Simulation summary

DFT (r2SCAN) predicts that La2NiSn in Pnma has an energy above the ground-state hull of 0.0 meV/atom, a cohesive energy per atom of 4.61 eV/atom, a Fermi-level density of states of 0.48 per eV per atom, an unenhanced Sommerfeld coefficient γ of 4.52 mJ/(mol K²), a density ρ of 6.71 g/cc and a ΔH_f (incl. SOC) of -0.672 eV/atom.
DFT (r2SCAN) gives Pd2Au3Ga2 in C2/m an energy above the ground-state hull of 90 meV/atom, a cohesive energy per atom of 3.74 eV/atom, a Fermi-level density of states of 0.29 per eV per atom, an unenhanced Sommerfeld coefficient γ of 4.76 mJ/(mol K²), a density ρ of 13.93 g/cc and a ΔH_f (incl. SOC) of -0.292 eV/atom.
PBEsol+DMFT gives the (10-11) surface of YFe6Si6 in P6/mmm (3.7 Å film) an electronic specific heat coefficient of 255.6 mJ/(mol K²).
DFT (r2SCAN) gives Sr2Pd15Bi2 in R-3m an energy above the ground-state hull of 78 meV/atom, a cohesive energy per atom of 3.93 eV/atom, a Fermi-level density of states of 0.96 per eV per atom, an unenhanced Sommerfeld coefficient γ of 42.9 mJ/(mol K²), a density ρ of 10.44 g/cc and a ΔH_f (incl. SOC) of -0.244 eV/atom.
DFT (r2SCAN) predicts that Sr2Pt3Zn6 in P-62m has an energy above the ground-state hull of 71 meV/atom, a cohesive energy per atom of 3.24 eV/atom, a Fermi-level density of states of 0.34 per eV per atom, an unenhanced Sommerfeld coefficient γ of 8.8 mJ/(mol K²), a density ρ of 8.85 g/cc and a ΔH_f (incl. SOC) of -0.538 eV/atom.
DFT (PBEsol) predicts that Ru4AlGa3 in Im-3m has an α_V/3 (300 K) of 9.621 ppm/°C, a mean Gruneisen parameter ⟨γ⟩ (300 K) of 2.224, a heat capacity at constant pressure (300 K) of 193.36 J/(mol K) and an absolute entropy at 298.15 K of 243.52 J/(mol K).
r²SCAN+rVV10 predicts that YIn2AlS6 in C2/c has a S_vib at 50 K of 38 J/(mol K), a S_vib at 100 K of 103 J/(mol K), a S_vib at 200 K of 219 J/(mol K), a S_vib at 298 K of 304 J/(mol K), a S_vib at 600 K of 468 J/(mol K) and a S_vib at 1000 K of 593 J/(mol K).
PBEsol+DMFT gives Zr4RhCo in I422 an electronic specific heat coefficient of 20.964 mJ/(mol K²).
DFT (r2SCAN) predicts that IrP2 in P21/c has a S_vib at 50 K of 2.4 J/(mol K), a S_vib at 100 K of 12.6 J/(mol K), a S_vib at 200 K of 38.4 J/(mol K), a S_vib at 298 K of 60.6 J/(mol K), a S_vib at 600 K of 107.7 J/(mol K) and a S_vib at 1000 K of 144.6 J/(mol K).
DFT (r2SCAN) predicts that LaPtCu2Ga2 in Cmmm has an energy above the ground-state hull of 108 meV/atom, a cohesive energy per atom of 4.41 eV/atom, a Fermi-level density of states of 0.55 per eV per atom, an unenhanced Sommerfeld coefficient γ of 7.74 mJ/(mol K²), a density ρ of 9.64 g/cc and a ΔH_f (incl. SOC) of -0.561 eV/atom.
r²SCAN+U predicts that low-temperature 2H-BaMnO3 has a C_v(50 K) of 20.5 J/(mol K), a C_v(100 K) of 42.0 J/(mol K), a C_v(200 K) of 77.0 J/(mol K), a C_v(298 K) of 96.5 J/(mol K), a C_v(600 K) of 116.0 J/(mol K) and a C_v(1000 K) of 121.5 J/(mol K).
DFT (r2SCAN) predicts that YZr3 in Pmmn has an energy above the ground-state hull of 77 meV/atom, a cohesive energy per atom of 5.22 eV/atom, a Fermi-level density of states of 0.74 per eV per atom, an unenhanced Sommerfeld coefficient γ of 7.00 mJ/(mol K²) and a density ρ of 5.94 g/cc.